{"formula": "RbZn2(BO3)Cl2", "sg": "R32", "case": "oxygen vacancy (V(O))", "xc": "HSE06", "remark": "further charges may be stable", "(2+/0) defect level above the top of the valence band [eV]": 2.37, "(2+/0) defect level below the bottom of the conduction band [eV]": 3.24}
{"formula": "α-quartz SiO2", "sg": "P3221", "case": "Mg on Si's site next to N on O's site", "xc": "PBE0", "remark": "Mg_Si–N_O(-3) may not be converged; Mg_Si–N_O can rearrange into a lower defect", "(2−/3−) defect level above the top of the valence band [eV]": 5.96}
{"formula": "3R-MoSeS", "sg": "R3m", "case": "Nb on Mo's site", "xc": "HSE06", "(0/−) defect level above the top of the valence band [eV]": 0.08, "(0/−) defect level below the bottom of the conduction band [eV]": 1.30}
{"formula": "Ra2In2O5", "sg": "Ima2", "case": "indium interstitial (In(i))", "xc": "r2SCAN with HSE06 band edges", "remark": "further charges may be stable", "(3+/+) defect level above the top of the valence band [eV]": 1.51}
{"formula": "4M-YSeF", "case": "selenium vacancy (V(Se)), Wyckoff 2e, x = 0.16, y = 0.25, z = 0.99", "xc": "HSE06", "remark": "further charges may be stable", "(2+/+) defect level above the top of the valence band [eV]": 2.45, "(2+/+) defect level below the bottom of the conduction band [eV]": 0.60, "(+/0) defect level above the top of the valence band [eV]": 2.71, "(+/0) defect level below the bottom of the conduction band [eV]": 0.34}
{"formula": "WOF4", "sg": "I4", "case": "niobium-for-tungsten substitution (Nb(W))", "xc": "r2SCAN+rVV10 with HSE06 band edges", "remark": "further charges may be stable", "(0/−) defect level above the top of the valence band [eV]": 2.53, "(0/−) defect level below the bottom of the conduction band [eV]": 3.75}
{"formula": "CdZnTe2", "sg": "P-4m2", "case": "lithium-for-zinc substitution (Li(Zn))", "xc": "r2SCAN+rVV10 with HSE06 band edges", "(0/−) defect level above the top of the valence band [eV]": 0.06, "(0/−) defect level below the bottom of the conduction band [eV]": 1.76}
{"formula": "Ruddlesden-Popper Sr2SnO4", "sg": "I4/mmm", "case": "interstitial H", "xc": "DD-RSH-CAM", "(+/−) defect level above the top of the valence band [eV]": 4.55, "(+/−) defect level below the bottom of the conduction band [eV]": 1.48}
{"formula": "SrTiO3", "sg": "Imma", "case": "O vacancy, site 8g at 0.25 0.51 0.25", "xc": "r2SCAN with HSE06 band edges", "remark": "further charges may be stable; By its imaginary polar vibration the perfect crystal would distort at 0 K, and these numbers are for the undistorted form", "(2+/+) defect level above the top of the valence band [eV]": 3.38, "(2+/+) defect level below the bottom of the conduction band [eV]": 0.00, "(+/0) defect level above the top of the valence band [eV]": 3.38, "(+/0) defect level below the bottom of the conduction band [eV]": 0.00}
{"formula": "Sr2CuGaO3S", "sg": "P4/nmm", "case": "fluorine-for-sulfur substitution (F(S))", "xc": "r2SCAN with HSE06 band edges", "remark": "further charges may be stable", "(+/−) defect level above the top of the valence band [eV]": 1.14, "(+/−) defect level below the bottom of the conduction band [eV]": 0.92}
{"formula": "sulvanite Cu3VS4", "case": "vanadium interstitial", "xc": "r2SCAN with HSE06 band edges", "(2+/+) defect level above the top of the valence band [eV]": 0.57, "(2+/+) defect level below the bottom of the conduction band [eV]": 1.47}
{"formula": "AgMgGaSe3", "sg": "Cm", "case": "V on Mg's site", "xc": "HSE06", "(+/0) defect level above the top of the valence band [eV]": 0.52, "(+/0) defect level below the bottom of the conduction band [eV]": 0.78}
{"formula": "Al8SbAs7", "sg": "F-43m", "case": "C on As's site, site 24g at 0.5 0.25 0.25", "xc": "r2SCAN with HSE06 band edges", "(0/−) defect level above the top of the valence band [eV]": 0.08, "(0/−) defect level below the bottom of the conduction band [eV]": 1.57}
{"formula": "Ag5(PO4)Se", "sg": "P4/nmm", "case": "interstitial H", "xc": "r2SCAN with HSE06 band edges", "(+/0) defect level above the top of the valence band [eV]": 1.33, "(+/0) defect level below the bottom of the conduction band [eV]": 0.02}
{"formula": "Al2Se3", "sg": "Cc", "case": "aluminum vacancy (V(Al)), 4a (0.16, 0.4, 0.49)", "xc": "HSE06", "(2+/+) defect level above the top of the valence band [eV]": 0.03, "(2+/+) defect level below the bottom of the conduction band [eV]": 2.87, "(+/−) defect level above the top of the valence band [eV]": 0.38, "(+/−) defect level below the bottom of the conduction band [eV]": 2.51, "(−/3−) defect level above the top of the valence band [eV]": 1.37, "(−/3−) defect level below the bottom of the conduction band [eV]": 1.52}
{"formula": "wurtz-kesterite Li2ZnSnSe4", "case": "tin vacancy (V(Sn))", "xc": "HSE06", "(2+/+) defect level above the top of the valence band [eV]": 0.83, "(2+/+) defect level below the bottom of the conduction band [eV]": 1.75, "(+/0) defect level above the top of the valence band [eV]": 1.35, "(+/0) defect level below the bottom of the conduction band [eV]": 1.23, "(0/2−) defect level above the top of the valence band [eV]": 2.08, "(0/2−) defect level below the bottom of the conduction band [eV]": 0.50}
{"formula": "monoclinic HfO2", "case": "complex formed by a barium-for-hafnium substitution and a niobium-for-hafnium substitution (Ba(Hf)–Nb(Hf))", "xc": "r²SCAN", "remark": "the host may rearrange around Ba_Hf–Nb_Hf(+1)", "(+/−) defect level above the top of the valence band [eV]": 0.62}
{"formula": "Ag2Ga2Te3Se", "sg": "C2", "case": "silver vacancy (V(Ag))", "xc": "DD-RSH-CAM", "(0/−) defect level above the top of the valence band [eV]": 0.03, "(0/−) defect level below the bottom of the conduction band [eV]": 1.54}
{"formula": "AgInS2", "sg": "R-3m", "case": "silver interstitial (Ag(i))", "xc": "HSE06", "(+/0) defect level above the top of the valence band [eV]": 0.90, "(+/0) defect level below the bottom of the conduction band [eV]": 0.01}
{"formula": "Li8Nb2O9", "sg": "P-1", "case": "oxygen interstitial (O(i))", "xc": "HSE06", "(−/2−) defect level above the top of the valence band [eV]": 2.42, "(−/2−) defect level below the bottom of the conduction band [eV]": 2.52}
{"formula": "GaAl2Sb3", "sg": "Cc", "case": "Sb vacancy, site 4a at 0.12 0.08 0.37", "xc": "DD-RSH-CAM", "remark": "further charges may be stable", "(−/3−) defect level above the top of the valence band [eV]": 1.11}
{"formula": "MgGeTeO6", "sg": "P-31c", "case": "Te vacancy", "xc": "HSE06", "remark": "further charges may be stable", "(3+/2+) defect level above the top of the valence band [eV]": 1.60, "(3+/2+) defect level below the bottom of the conduction band [eV]": 3.13, "(2+/0) defect level above the top of the valence band [eV]": 1.65, "(2+/0) defect level below the bottom of the conduction band [eV]": 3.08, "(0/−) defect level above the top of the valence band [eV]": 2.99, "(0/−) defect level below the bottom of the conduction band [eV]": 1.74}
{"formula": "Ca2LaNbO6", "sg": "R3", "case": "calcium antisite on the lanthanum site (Ca(La))", "xc": "HSE06", "(+/−) defect level above the top of the valence band [eV]": 1.01, "(+/−) defect level below the bottom of the conduction band [eV]": 4.32}
{"formula": "Sr2CaWO6", "sg": "P21/c", "case": "lithium-for-strontium substitution (Li(Sr))", "xc": "DD-RSH-CAM", "(+/0) defect level above the top of the valence band [eV]": 2.10, "(+/0) defect level below the bottom of the conduction band [eV]": 3.90, "(0/−) defect level above the top of the valence band [eV]": 2.16, "(0/−) defect level below the bottom of the conduction band [eV]": 3.84}
{"formula": "Y2S3", "sg": "Pnma", "case": "fluorine-for-sulfur substitution (F(S)), on the 4c site with fractional coordinates (0.27, 0.25, 0.19)", "xc": "r2SCAN with HSE06 band edges", "(+/0) defect level above the top of the valence band [eV]": 1.43, "(+/0) defect level below the bottom of the conduction band [eV]": 0.02}
{"formula": "Ga3AlO6", "sg": "R-3", "case": "magnesium-for-gallium substitution (Mg(Ga)), on the 6c site with fractional coordinates (0, 0, 0.18)", "xc": "r2SCAN with HSE06 band edges", "(0/−) defect level above the top of the valence band [eV]": 1.29, "(0/−) defect level below the bottom of the conduction band [eV]": 3.98}
{"formula": "CdS", "sg": "P63mc", "case": "dysprosium-for-cadmium substitution (Dy(Cd)), 2a (0, 0, 0)", "xc": "HSE06", "remark": "4f levels left out", "(+/0) defect level above the top of the valence band [eV]": 2.16, "(+/0) defect level below the bottom of the conduction band [eV]": 0.03}
{"formula": "Ag2ZnIn2S5", "sg": "Cm", "case": "indium vacancy (V(In)), 2a (0.81, 0, 0.8)", "xc": "r2SCAN with HSE06 band edges", "remark": "further charges may be stable", "(+/−) defect level above the top of the valence band [eV]": 0.33, "(+/−) defect level below the bottom of the conduction band [eV]": 0.91, "(2−/3−) defect level above the top of the valence band [eV]": 0.99, "(2−/3−) defect level below the bottom of the conduction band [eV]": 0.25}
{"formula": "MgZn7O8", "sg": "P3m1", "case": "aluminum-for-zinc substitution (Al(Zn)), 3d site at (0.83, 0.17, 0.5)", "xc": "DD-RSH-CAM", "(+/0) defect level above the top of the valence band [eV]": 4.33, "(+/0) defect level below the bottom of the conduction band [eV]": 0.04}
{"formula": "Mg2SiSe4", "sg": "Pnma", "case": "Li on Mg's site, site 4c at 0.23 0.25 0.49", "xc": "DD-RSH-CAM", "remark": "further charges may be stable", "(0/−) defect level above the top of the valence band [eV]": 0.44, "(0/−) defect level below the bottom of the conduction band [eV]": 3.13}
{"formula": "Y2ScN3", "sg": "P-3m1", "case": "yttrium interstitial (Y(i))", "xc": "DD-RSH-CAM", "remark": "further charges may be stable", "(3+/2+) defect level above the top of the valence band [eV]": 0.99, "(3+/2+) defect level below the bottom of the conduction band [eV]": 0.00, "(2+/+) defect level above the top of the valence band [eV]": 0.99, "(2+/+) defect level below the bottom of the conduction band [eV]": 0.00, "(+/0) defect level above the top of the valence band [eV]": 0.99, "(+/0) defect level below the bottom of the conduction band [eV]": 0.00}
{"formula": "HfZrO4", "sg": "Pc", "case": "lanthanum-for-hafnium substitution (La(Hf)), ordered alloy", "xc": "r²SCAN", "remark": "the host may rearrange around La_Hf(+1); the host may rearrange around La_Hf(+2)", "(2+/+) defect level above the top of the valence band [eV]": -0.23}